Simulation summary

* Co4NiPt2Rh2 (space group C2/m, no. 12): r2SCAN meta-GGA on-site magnetic moment m_Ni 0.89 μ_B, on-site magnetic moment m_Rh 0.90 μ_B, on-site magnetic moment m_Pt 0.39 μ_B
* rock salt cerium monotelluride: r²SCAN+rVV10 on-site magnetic moment m_Ce 1.16 μ_B [expt.: ordered moment 0.2 μB (NaCl structure, for Ce)]
* Br2GdI4Rb3 (space group C2, no. 5): r²SCAN+rVV10 on-site magnetic moment m_Gd 6.98 μ_B
* Ag4La5Ru (space group P4/mmm, no. 123): r2SCAN meta-GGA on-site magnetic moment m_Ru 0.50 μ_B
* Ce2Na2Se6U (space group C2/m, no. 12): r²SCAN+rVV10 on-site magnetic moment m_U 2.00 μ_B
* type IV GdKO12P4: r2SCAN meta-GGA on-site magnetic moment m_Gd 6.88 μ_B
* Ag6Br12Mn (space group R-3, no. 148): r²SCAN+U+rVV10 on-site magnetic moment m_Ag -0.05 μ_B, on-site magnetic moment m_Mn 4.39 μ_B
* CuPd2Rh (space group R3m, no. 160): r2SCAN meta-GGA on-site magnetic moment m_Rh 1.01 μ_B, on-site magnetic moment m_Cu 0.04 μ_B